orthorhombic CaCuAl (1 0 0) surface (Pnma, No. 62), 3.5 Å film | WC (remark: doubtful) | density of states within about 0.2 eV of the Fermi level 0.655 states/eV per atom
BaSrAu3 (Cmcm) | r2SCAN | volume 29.0 Å³ per atom
orthorhombic La2PdAs (Cmcm, No. 63) | r²SCAN+rVV10 | wavelength (dip in reflectance) 480 nm | reflectance (dip in reflectance) 36 %
monoclinic Rb2Na2GeS4 (C2/c, No. 15) | r²SCAN+rVV10 | nearest neighbours (Ge–S) 2.22 Å | nearest neighbours (Na–S) 2.68 Å | nearest neighbours (Rb–S) 3.29 Å
monoclinic Nb2IrSe6 (C2/m, No. 12) | r²SCAN+rVV10 | states at the Fermi level per eV per atom of its element (Ir 5d) 0.073 | states at the Fermi level per eV per atom of its element (Nb 4d) 0.49 | states at the Fermi level per eV per atom of its element (Se 4p) 0.093
K3Sr2US6 (C2/m) | r²SCAN+rVV10 | shear modulus 23.6 GPa | Young's modulus 58.8 GPa | Poisson ratio 0.25 | density 3.61 g/cm³ | hydrostatic bulk modulus 38.2 GPa | universal anisotropy index 0.43
SrGd0.25Y1.75O4 (Pnma, No. 62), random mixed crystal | HSE06 | calculated band gap 5.24 eV
rhombohedral Ca2BiIrO6 (R-3, No. 148) | r2SCAN | field gradient Vzz (Ca) 3.48 ×10²¹ V/m² | field gradient's asymmetry (Ca) 0.00 | quadrupole coupling size (Ca) 3.44 MHz | highest NQR line (Ca) 0.736 MHz | field gradient's asymmetry (Bi) 0.00
orthorhombic Ag3Te2Se (Immm, No. 71) | r2SCAN | colour CIELAB (L*) 92 | colour CIELAB (a*) -15 | colour CIELAB (b*) 82 | colour CIELAB (C*) 84
GaVO4 (Cmcm), interstitial O | r²SCAN with HSE06 band edges (remark: further charges may be stable) | zero phonon line (hole capture at charge -2) 2.87 eV | relaxation energy (hole capture at charge -2) 0.96 eV | mean phonon energy (hole capture at charge -2) 66 meV | lower bound on the Huang Rhys factor (hole capture at charge -2) 14.5 | classical barrier to nonradiative capture (hole capture at charge -2) 0.96 eV | emission peak if radiative (hole capture at charge -2) 1.91 eV
high-temperature tetragonal lanthanum cuprate (1 0 1) surface, O termination above La, from the bulk band edges | HSE06 | surface ionization energy 4.55 eV
MgRh3In2 (P-3m1) | r2SCAN | reflectance (450 nm) 51 % | reflectance (550 nm) 54 % | reflectance (633 nm) 54 % | reflectance (650 nm) 54 %
NiSi2(111)–GeS monolayer interface | r²SCAN+rVV10 with HSE06 band edges (remark: the sheet didn't stay whole; this method failed a lab check: a barrier's change between two contacts, against spectra) | electron barrier 1.281 eV | hole barrier 1.118 eV
tetragonal Hf4Fe3Al16 (P4/mmm, No. 123) | r2SCAN | formation energy -0.31 eV per atom
tetragonal Ag2BeGeS4 (I-4, No. 82), sulfur monovacancy | r²SCAN with HSE06 band edges | transition level above valence band (+2/0) 0.46 eV | transition level below conduction band (+2/0) 2.20 eV
monoclinic Mg4VO5 (C2/m, No. 12), start: r²SCAN | spin-polarised G0W0 from r²SCAN (with r²SCAN+U's spin-orbit coupling added) | band gap by G0W0 from r2SCAN with spin-orbit coupling 3.46 eV | splitting of the conduction edge between the spins by G0W0 from r2SCAN with spin-orbit coupling 0.00 eV | margin from the conduction edge up to the lowest empty d level by G0W0 from r2SCAN with spin-orbit coupling 1.36 eV